Fe4Sb3S5 (space group P1)
functional: PBE
M_tot per f.u.: 0.00 Bohr magnetons

intermetallic Co2PtNi3 (space group R-3m, #166)
functional: r2SCAN
M_tot per f.u.: 6.58 Bohr magnetons

intermetallic Fe3Zn (space group Immm, #71)
functional: LDA
remark: another spin order may be lower
M_tot per f.u.: 6.23 Bohr magnetons

MnPbF6 (space group P4/mmm)
functional: LDA+U
remark: another spin order may be lower
M_tot per f.u.: 3.95 Bohr magnetons

intermetallic MnCoPt2Ni2 (space group P2, #3)
functional: r2SCAN
M_tot per f.u.: 0.00 Bohr magnetons

Tl2Ti4SbO4(PO4)5 (space group C2)
functional: HSE06
M_tot per f.u.: 0.00 Bohr magnetons

B1 Nd1 Re2 Si2 (space group P4/mmm, #123)
functional: r2SCAN
remark: 4f moments left out
M_tot per f.u.: 0.00 Bohr magnetons

AlGeSe (space group P63mc)
functional: r2SCAN+rVV10
M_tot per f.u.: 0.00 Bohr magnetons